r2SCAN+U predicts that SnW(PO₄)₂ (space group C2/m) has a magnetic moment of 0.00 μB/atom. r2SCAN predicts that FeC2 (space group Cmmm) (on the lattice of FeB2) (remark: doubtful) has a highest zone-centre vibration of the computed cell of 1371 cm⁻¹. HSE06 predicts that Cd₅STe₄ (space group R3m) (+0.8% uniaxial strain along [1-100]) has a calculated band gap of 1.12 eV. MEAM (force field) predicts that MnCo (space group Pm3̄m) (+3.6% biaxial strain in the (110) plane, other dimensions held) has a lowest optical phonon at the zone centre (negative if imaginary) of 188.6 cm⁻¹. r2SCAN+rVV10 predicts that the 121Sb Mössbauer spectrum of KPbSb (space group P63mc) has an isomer shift against InSb (Sb) of -0.37 mm/s, a quadrupole coupling (Sb) of 5.52 mm/s, a field gradient Vzz (Sb) of -12.6 ×10²¹ V/m² and a field gradient's asymmetry (Sb) of 0.00. r2SCAN with HSE06 band edges gives a chlorine-on-sulfur substitution in Li₄P₂S₆ (space group P3̄m1) (site 6i at 0.23 0.77 0.24) a zero phonon line (electron capture at charge +1) of 1.94 eV, a relaxation energy (electron capture at charge +1) of 1.55 eV, a mean phonon energy (electron capture at charge +1) of 32 meV, a lower bound on the Huang Rhys factor (electron capture at charge +1) of 48.8 and a classical barrier to nonradiative capture (electron capture at charge +1) of 0.02 eV. r2SCAN gives Bi(SeO₃)Cl (space group Pnma) a rms displacement along one axis at 0 K (Bi) of 0.035 Å, a rms displacement along one axis at 0 K (Se) of 0.042 Å, a rms displacement along one axis at 0 K (Cl) of 0.068 Å and a rms displacement along one axis at 0 K (O) of 0.064 Å. r2SCAN predicts that Ba₂Pd₆ZnB (space group R3̄m) has a bulk modulus of 89 GPa.